Calculated properties

## La2Pt3Zn5 (space group No. 72)
r2SCAN results
Im ε_inter at ħω = 3 eV: 10
Im ε_inter at ħω = 5 eV: 7.3

## CaPt3As (space group I4mm)
r2SCAN results
Im ε_inter at ħω = 0.5 eV: 68
Im ε_inter at ħω = 0.75 eV: 41
Im ε_inter at ħω = 1 eV: 24
Im ε_inter at ħω = 1.25 eV: 26
Im ε_inter at ħω = 1.5 eV: 29
Im ε_inter at ħω = 2 eV: 19

## EuTiN2 (space group No. 59)
r2SCAN results
Im ε_inter at ħω = 3 eV: 5.6
Im ε_inter at ħω = 5 eV: 6.7

## Hf4AlC2Bi (space group P-6m2)
r2SCAN results
Im ε_inter at ħω = 3 eV: 11
Im ε_inter at ħω = 5 eV: 11

## Ta2NiB3 (space group No. 69)
r2SCAN results
Im ε_inter at ħω = 3 eV: 16
Im ε_inter at ħω = 5 eV: 12

## WNi2 (space group No. 71)
r2SCAN results
Im ε_inter at ħω = 0.5 eV: 31
Im ε_inter at ħω = 0.75 eV: 26
Im ε_inter at ħω = 1 eV: 30
Im ε_inter at ħω = 1.25 eV: 38
Im ε_inter at ħω = 1.5 eV: 36
Im ε_inter at ħω = 2 eV: 30

## SmZnGa (space group No. 194)
r2SCAN results
Im ε_inter at ħω = 3 eV: 11
Im ε_inter at ħω = 5 eV: 11

## CaPt2Bi2 (space group No. 11)
r2SCAN+rVV10 results
Im ε_inter at ħω = 0.5 eV: 54
Im ε_inter at ħω = 0.75 eV: 42
Im ε_inter at ħω = 1 eV: 32
Im ε_inter at ħω = 1.25 eV: 28
Im ε_inter at ħω = 1.5 eV: 21
Im ε_inter at ħω = 2 eV: 15